Simulation summary

Sr3Hf2O7 [Ccce]; hybrid DFT (HSE06); calculated energy band gap 5.69 eV
Li2MnGeO4 [Pmn21]; hybrid DFT (HSE06); calculated energy band gap 3.98 eV
Al2BP3 [P3m1], -0.5% biaxial strain in the (0001) plane; DD-PBE0; calculated energy band gap 1.60 eV
GeIBr [P3m1], 3 + 3 superlattice; GLLB-SC; calculated energy band gap 2.38 eV